| crystal | symmetry | case | functional | remark | substitution energy E_sub [eV] |
|---|---|---|---|---|---|
| Pb4SnSe2Te3 | Fmm2 | Sb substituting for Pb (site 3 of 4), 1 in 12 | HSE06 | doubtful | 1.45 |
| Ba6Ga5N | R-3c | Sn substituting for Ga (4-fold site), 1 in 10 | r²SCAN | - | -0.32 |
| cubic silver tetracyanoborate | #215 | Sb_B, 1 in 4 | MS0 | doubtful: it includes the strain energy of another functional's geometry | 4.13 |
| Mn3Pd4In | I4/mmm | Ga substituting for In, 1 in 4 | SOGGA | doubtful: it includes the strain energy of another functional's geometry | -0.36 |
| tetragonal Al8Ni | #139 | Ga_Al (next to 11 Al and 1 Ni), 1 in 24 | HSE06 | - | 0.14 |
| rhombohedral TaLaBa2O6 | #148 | Zr_Ba, 1 in 8 | r²SCAN | - | 3.34 |
| Ta3Nb5P8 | Cm | Bi substituting for P (site 4 of 8), 1 in 16 | r2SCAN+SOC | doubtful: it includes the strain energy of another functional's geometry | 4.19 |
| tetragonal AgPd6Hf | #123 | Pt_Pd (next to 4 Ag and 8 Pd), 1 in 24 | PET-OMat-S (machine-learned potential) | - | 0.04 |
| BaMnAl3 | Pm-3m | K substituting for Ba, 1 in 8 | mBEEF | doubtful: it includes the strain energy of another functional's geometry | 1.42 |
| tetragonal In4AgY5 | #123 | Cd_In (14-fold site), 1 in 16 | r2SCAN+D3(BJ)-ATM | - | 0.46 |
| tetragonal In5Y4La | #123 | Sc_Y (site 1 of 2), 1 in 16 | HSE06 | doubtful: it includes the strain energy of another functional's geometry | 0.29 |
| monoclinic ordered Sr0.75Ca0.25HfO3 | #6 | Sc_Hf (site 2 of 2), 1 in 8 | r²SCAN | doubtful | 3.18 |
| rhombohedral In2SrP2 | #166 | Cd_In, 1 in 14 | LDA | doubtful: it includes the strain energy of another functional's geometry | 0.43 |
| monoclinic ordered PbSe0.5Te0.5 | #6 | Br_Te (site 2 of 3), 1 in 6 | PBEsol | doubtful | -0.76 |
| MgScRhIn3 | Pmma | Ta substituting for Sc, 1 in 4 | r2SCAN+SOC | doubtful: it includes the strain energy of another functional's geometry | 2.99 |
| orthorhombic ditantalum pentoxide | #65 | Mn_Ta, 1 in 12 | r²SCAN | - | 6.69 |
| RbAuTe | P63/mmc | Sb substituting for Te, 1 in 8 | MACE-MPA-0+D3(BJ) (machine-learned potential) | - | 0.83 |
| monoclinic Bi3SbS2Te4 | #6 | P_Sb, 1 in 4 | HSE06+D3(BJ) | doubtful: it includes the strain energy of another functional's geometry | 0.83 |
| tetragonal BiCuCaBaO5 | #99 | Cl_O (4-fold site), 1 in 20 | PBEsol | doubtful | 1.63 |
| Sn5Ge8Si | Cm | Bi substituting for Sn (site 2 of 5), 1 in 15 | PET-OMat-S+D3(BJ) (machine-learned potential) | - | 0.81 |
| IrCo5 | P-62m | Mn substituting for Co (next to 9 Co and 3 Ir), 1 in 30 | r²SCAN | - | 0.15 |
| MoAl5 | P6322 | Au substituting for Mo, 1 in 8 | PET-OMAD-S (machine-learned potential) | - | 1.59 |
| orthorhombic ordered CaPd2Sn0.5Ge1.5 | #21 | Al_Ge (4-fold site), 1 in 9 | PET-OMat-S (machine-learned potential) | - | -0.45 |